Within PBEsol, hexagonal MnCoGe (P63/mmc) is found to have a cell volume of 70.19 Å³ and a number of formula units Z of 2. Within r²SCAN, V5C2 (C2/m, monoclinic) is found to have a cell volume (Z = 4) of 316.4 Å³. gallium orthovanadate (GaVO4) (P2/c, monoclinic) was studied in PBEsol, where its cell volume equals 115.7 Å³ and its number of formula units Z equals 2. Within AM05, tetragonal calcium tungsten oxide is found to have a cell volume of 312.7 Å³ and a number of formula units Z of 4. magnesium orthovanadate (Mg3V2O8) (R-3m, rhombohedral) was studied in PBEsol, where its cell volume (hexagonal axes, Z = 3) equals 435.1 Å³. Within r2SCAN+rVV10, Ba2La2Se5 (Cmce, orthorhombic) is found to have a cell volume of 1086 Å³ and a number of atoms in the cell of 36. Within r²SCAN, La2Co (R-3m, rhombohedral) is found to have a cell volume (hexagonal axes) of 265.0 Å³ and a number of atoms in the cell of 9. Within HSE06, Pt7Ni (Fm-3m) is found to have a cell volume (32 atoms) of 473.6 Å³ and a volume per atom of 14.80 Å³. Within r²SCAN, KHg2In2 (I4/mmm, tetragonal) is found to have a cell volume of 289.3 Å³ and a number of atoms in the cell of 10. Within r²SCAN, Ni4Si3 (Pmc21, orthorhombic) is found to have a cell volume of 638.4 Å³ and a number of atoms in the cell of 56. Within optB88-vdW, Li2IrGa (F-43m, cubic) is found to have a cell volume (Z = 4) of 218.2 Å³ and a volume per atom of 13.64 Å³. Within PBEsol, NaPdTl2F6 (I4/mmm, tetragonal) is found to have a cell volume (20 atoms) of 312.2 Å³.